First-principles data

SnNbTi2 in Cmcm, (001) surface, 7.1 Å thick by r²SCAN -> E_surf 1.88 J/m^2
Cr3S4-type Ti2FeS4 by PBEsol+DMFT at 600 K with a fixed double counting, paramagnetic -> charge gap of the paramagnetic DMFT solution 0.0 eV, largest instantaneous local magnetic moment along one axis from DMFT 2.90 Bohr magnetons, largest long-time local moment (z component, paramagnetic DMFT) 2.73 Bohr magnetons
In0.125Al0.1875Ga0.6875As0.5625P0.4375/In0.25Al0.75P interface on a (001) In0.25Al0.75P substrate by HSE06 with spin–orbit coupling -> conduction-band offset (In0.25Al0.75P minus In0.125Al0.1875Ga0.6875As0.5625P0.4375) -0.398 eV, valence-band offset (In0.125Al0.1875Ga0.6875As0.5625P0.4375 minus In0.25Al0.75P) 0.659 eV, calculated band gap of In0.125Al0.1875Ga0.6875As0.5625P0.4375 1.93 eV, calculated band gap of In0.25Al0.75P 2.20 eV
Zr8O2N3 in C2/m by Meep, on r2SCAN -> extinction ratio of the wire grid at 365 nm 25.0 dB, WGP transmission T (λ = 365 nm) 65 %
Ga6PAs2Sb3 in P1 by r²SCAN -> a-axis length 4.154 angstrom, cell length b 7.192 angstrom, unit-cell parameter c 10.98 angstrom
Cs2CaCdP2 in P-4m2 by r2SCAN+rVV10 -> average Bader charge of Cs 0.70 e, average Bader charge of Ca 1.38 e, average Bader charge of Cd 0.35 e, average Bader charge of P -1.56 e
Al3Co2RhHf3 in P-62m, (10-10) surface, 5.9 Å thick by r2SCAN+rVV10 -> calculated band-gap energy 0.00 eV
Nd2LaNa3Se6 in C2/m by r2SCAN+rVV10 (remark: 4f levels left out) -> energy above the convex hull 0.0 meV per atom, density ρ 4.93 g cm⁻³
Ga4Sn in C2/m by r²SCAN -> unscreened free-carrier plasma energy ħω_p 6.85 eV, smallest eigenvalue of the unscreened plasma frequency tensor 5.92 eV, position of the lowest plasmon resonance 13.63 eV, plasmonic quality factor −ε1/ε2 at 633 nm 1.1, total solar absorptance of an opaque surface 21 %, T_lum (film thickness 10 nm) 13 %
YTaFe2 in P4/mmm by r²SCAN -> ε2^inter(0.5 eV) 42, ε2^inter(0.75 eV) 34, ε2^inter(1 eV) 37, ε2^inter(1.25 eV) 26, ε2^inter(1.5 eV) 21, ε2^inter(2 eV) 17
P63/mmc Sr(10-11) on P4/mbm Nb3Si2(100), fit 3 by r2SCAN+rVV10 -> work of separation 1.77 J/m^2, shortest interfacial contact distance 3.02 angstrom, Φ(Sr) − Φ(Nb3Si2) -0.818 eV
Sr4Rh3O10 in I4/mmm by r²SCAN -> ρ × λ (worst axis) 269 ×10⁻¹⁶ Ω m², current spin polarization -50 %
film of Im-3m sodium (111) on P63/mmc sodium phosphide (10-10), lattice match 3 by r2SCAN+rVV10 -> shortest interfacial contact distance 2.85 angstrom, interfacial dipole 0.917 eV
InPd in Pm-3m by r²SCAN -> mean atomic volume 17.4 Å³/atom
VIn2O5 in Pna21, (100) surface, outermost layer 2 O, subsurface InV, from the bulk band edges by r2SCAN+U -> VBM depth below vacuum 4.94 eV
MoNb2B2 in P4/mbm by r²SCAN -> PDOS(EF) of niobium 4d orbitals per eV per atom of Nb 0.28, PDOS(EF) of molybdenum 4d orbitals per eV per atom of Mo 0.52, PDOS(EF) of boron 2p orbitals per eV per atom of B 0.082